Simulation summary

- Sc<sub>6</sub>HfZr<sub>2</sub> (space group C2/m, #12): r²SCAN ΔE<sub>hull</sub> 39 meV per atom, cohesive energy per atom 4.63 eV atom⁻¹, Fermi-level density of states 1.16 per eV per atom, unrenormalized Sommerfeld coefficient γ<sub>0</sub> 24.57 mJ/(mol K²), volumetric mass density 4.82 g/cm3, formation enthalpy with spin-orbit coupling 0.027 eV atom⁻¹
- V<sub>6</sub>PtAs (space group Pm-3, #200): r²SCAN ΔE<sub>hull</sub> 46 meV per atom, cohesive energy per atom 5.04 eV atom⁻¹, Fermi-level density of states 1.10 per eV per atom, unrenormalized Sommerfeld coefficient γ<sub>0</sub> 20.80 mJ/(mol K²), volumetric mass density 8.84 g/cm3, formation enthalpy with spin-orbit coupling -0.470 eV atom⁻¹